Simulation summary

Formula  Space group  Case  measured  Functional  Remark  Result
In0.625Ga0.375As0.5625P0.4375/In0.3125Al0.6875As on InP(001)  -  -  -  HSE06 + SOC  -  band offset CBM(In0.3125Al0.6875As) − CBM(In0.625Ga0.375As0.5625P0.4375) 0.648 eV; band offset VBM(In0.625Ga0.375As0.5625P0.4375) − VBM(In0.3125Al0.6875As) 0.146 eV; theoretical bandgap of In0.625Ga0.375As0.5625P0.4375 0.915 eV; theoretical bandgap of In0.3125Al0.6875As 1.71 eV
KNaS  Pnma  F on S's site  -  r²SCAN with HSE06 band edges  -  donor level (1+/0) above Ev 2.89 eV; donor level (1+/0) below Ec 0.72 eV
Zn4B2S6O25  P-3  -  -  r2SCAN  -  2p orbital population per O atom (occupied states) 4.9; VBM-referenced center of mass of the occupied O 2p partial DOS -3.29 eV
BaMn2FeSi2O9  C2  absolute temperature 300 K  -  r²SCAN+U  -  frequency below which phonons contribute 50% of κL in 100 nm grains 82 1/cm; frequency below which phonons contribute 90% of κL in 100 nm grains 490 1/cm
hexagonal ZnO(10-10)/hexagonal AlN(10-10) heterointerface  -  -  the interface of AlN with ZnO: valence band offset = 0.4 eV (in size, film, ZnO grown by plasma-enhanced MBE, XPS), conduction band offset = 3.29 eV (in size, XPS)  r²SCAN+rVV10 with HSE06 band edges  -  band offset VBM(ZnO) − VBM(AlN) -0.379 eV; band offset CBM(ZnO) − CBM(AlN) -3.50 eV
spinel MgRh2O4  Fd-3m  -  -  Boltzmann equation in r²SCAN  -  ratio of coherence conductivity κc to total lattice thermal conductivity κL at 300 K (BTE with the r2SCAN functional) 0.70 %; ratio of maximum to minimum directional lattice thermal conductivity at 300 K from the Boltzmann transport equation with the r2SCAN functional 1.00; smallest eigenvalue of the κL tensor at 300 K (r2SCAN-BTE) 55.92 W/m·K; r2SCAN BTE mode-averaged phonon linewidth normalized by frequency at 300 K 0.46 %; average lattice thermal conductivity at 300 K (r2SCAN) 55.9 W/m·K
CaYIrRh3  R3m  -  -  PBEsol  -  lowest zone-center optical phonon frequency (negative if imaginary) 84.95 1/cm
K3GdF6  P21/c  -  -  r2SCAN  -  Bader volume averaged over K sites 20.1 Å³; Bader volume averaged over Gd sites 14.7 Å³; Bader volume averaged over F sites 18.7 Å³
RuRhPt2  R3m  -  -  r2SCAN  -  bare conduction-electron plasma energy Ep 7.59 eV; smallest principal Drude plasma energy ħω_p 6.19 eV; plasmonic quality factor −ε1/ε2 at 633 nm 1.1; total solar absorptance of an opaque surface 18 %; T_vis of a 10 nm film 11 %; spectral extent of optical hyperbolicity 0.00 eV
TmMnGe  P-62m  -  -  r2SCAN  -  shear modulus μ 55.1 GPa; elastic modulus (E) 136 GPa; Poisson's ratio 0.24; calculated density 8.60 g/cc; bulk modulus −V(∂P/∂V) 85.4 GPa; universal anisotropy index (5G_V/GR + KV/KR − 6) 0.54
Zn4In2O7  P63/mmc  -  -  r2SCAN  -  me* 0.22 m0
NaBS2O8  P2/c  Be on B's site, in the growth that favours it most  -  r²SCAN with HSE06 band edges  further charges may be stable  midgap formation energy -0.67 eV
V5Fe  P4/mmm  -  -  HSE06  without LO-TO splitting  ω_max(Γ) 347 1/cm
CoMn2O6  C2/m  -  -  HSE06  -  theoretical electronic band gap of a single layer 2.91 eV
Ti3Ru4Sn  Pmmm  -  -  r2SCAN  -  nearest-neighbour Ti–Ru distance 2.62 angstrom; nearest-neighbour Ru–Sn distance 2.68 angstrom
Ca3Zn3Ga  C2/m  -  -  r2SCAN  -  ρλ along the worst axis 39.9 ×10⁻¹⁶ Ω m²
TiMo  Cmmm  -  -  r²SCAN+DMFT at 600 K with a fixed double counting  -  magnetic-ion character at the poorer band edge in DMFT, set to 0 if gapless or if a wide band determines the gap 0.00 %
RbCdCl2Br  P4/mmm  -  -  TASK  -  harmonic average of the effective mass of holes over crystal directions 0.607 m0
perovskite KZnF3  Pm-3m  -  -  r²SCAN shifted to the HSE06 gap  -  energy at which direct absorption first reaches 10 per micrometre 8.27 eV; direct-transition absorption coefficient α(589 nm) 0.00 per μm; theoretical maximum power conversion efficiency of a 0.5 μm thick solar cell from direct absorption 0.0 %
EuMg2Sb2  P-3m1  after r2SCAN+rVV10 structural relaxation  -  r²SCANh  -  theoretical band gap 0.97 eV
Sc5Pt9Ge7  P-6  -  -  r2SCAN  -  average volume per atom 16.9 Å³/atom
tetragonal Nb5Se4(110) on top of hexagonal Hf(0001)  -  -  -  r²SCAN+rVV10  -  separation work 2.45 J/m²; minimum distance across the interface d_min 2.59 angstrom; Φ(Nb5Se4) − Φ(Hf) -0.848 eV
Ba2AuBi3  Pmm2  -  -  r²SCAN+rVV10  -  DOS(EF) 0.38 per eV per atom
Rb2AgRhH6  P-3m1  biaxially strained by -1.5% in the (0001) plane  -  HSE06  -  theoretical lowest direct band-gap energy E_dir 3.401 eV